First-principles data

Q: What does PET-MAD-S 1.6 (machine-learned potential) give for Sr4GeSi3 in #25?
A: The unit cell volume is 224.1 Å³ and the number of formula units Z is 1.

Q: What does r²SCAN give for Sc5HfIr6 in #71?
A: The unit cell volume (24 atoms) is 402.5 Å³ and the volume per atom is 16.77 Å³.

Q: What does EAM (force field) give for C15 TiCo2 in #227?
A: The unit cell volume is 314.6 Å³ and the number of formula units Z is 8.

Task: estimate the r²SCAN result for Sc6Co5Ni in #65.
Answer: unit cell volume (Z = 2) 373.7 Å³ and volume per atom 15.57 Å³

Q: What does PBE give for HfMo2C2Si in #156?
A: The unit cell volume (6 atoms) is 78.45 Å³.

Task: estimate the r²SCAN result for ordered Rb0.5Li0.5NdMo2O8 in #15.
Answer: unit cell volume (96 atoms) 1356 Å³

Q: What does r²SCAN+rVV10 give for W2N3 in #8?
A: The unit cell volume is 215.8 Å³ and the number of atoms in the cell is 20.

Q: What does PET-OMat-S (machine-learned potential) give for ScCu2Ga3 in P6/mmm?
A: The unit cell volume (6 atoms) is 95.29 Å³.